Simulation summary

Ca₂MoO₅ in #5; r2SCAN meta-GGA; isochoric heat capacity CV at T = 50 K: 22.4 J/(mol K); isochoric heat capacity CV at T = 100 K: 64.0 J/(mol K); isochoric heat capacity CV at T = 200 K: 122.4 J/(mol K); isochoric heat capacity CV at T = 298 K: 152.8 J/(mol K); isochoric heat capacity CV at T = 600 K: 184.8 J/(mol K); isochoric heat capacity CV at T = 1000 K: 193.6 J/(mol K)
Pt₃Ni₃Mg₂ in #47, cell parameters taken from Pt₃Ni₃Zn₂; PBEsol+DMFT; γ: 45.680 mJ/(mol K²)
BaAl₄ in #139; r2SCAN meta-GGA; entropy of lattice vibrations at 50 K: 13.5 J/(mol K); entropy of lattice vibrations at 100 K: 47.0 J/(mol K); entropy of lattice vibrations at 200 K: 108.5 J/(mol K); entropy of lattice vibrations at 298 K: 152.0 J/(mol K); entropy of lattice vibrations at 600 K: 235.5 J/(mol K); entropy of lattice vibrations at 1000 K: 298.5 J/(mol K)
Y₂Si in #63; r²SCAN, harmonic, at constant volume; r2SCAN harmonic phonon heat capacity at 298 K: 70.5 J/(mol K)
ZrHfCrC in P-6m2; PBEsol+DMFT; γ: 12.520 mJ/(mol K²)
SrZn₅ in #191; r2SCAN meta-GGA; E_above_hull: 27 meV/atom; cohesive energy per atom: 1.76 eV atom⁻¹; electronic density of states at the Fermi level N(EF): 0.33 per eV per atom; γ_bare: 4.62 mJ/(mol K²); mass density: 6.31 g/cc
VCo₃Ni₃ in #176; PBEsol+DMFT; γ: 100.38 mJ/(mol K²)
Mg₂YNi₂ in #139; PBEsol+DMFT; γ: 8.685 mJ/(mol K²)